Computed values

Task: estimate the r²SCAN+rVV10 result for SbB2O3F3 [Cm].
Answer: mass density 4.27 g/cm^3, decomposition energy (negative if stable) 51 meV per atom and E_coh per atom 5.46 eV atom⁻¹

Task: estimate the HSE06 result for K2Te3 [Pnma].
Answer: theoretical bandgap energy 1.3 eV

Q: What does r²SCAN+rVV10 shifted to the HSE06 gap give for Cs6IBr5 [C2/m]?
A: The direct-transition absorption onset at α = 1 × 10⁴ cm⁻¹ is 5.26 eV, the theoretical optical absorption onset relative to Eg is 0.06 eV, the direct-transition absorption onset at α = 10 × 10⁴ cm⁻¹ is 5.84 eV, the α_dir(589 nm) is 0.00 per μm and the maximum theoretical PV efficiency for a 0.5-micrometer-thick absorber (direct absorption only) is 0.0 %.

Task: estimate the HSE06 result for Ba2Eu2Bi2O [I4/mmm].
Answer: theoretical minimum direct energy gap 0.33 eV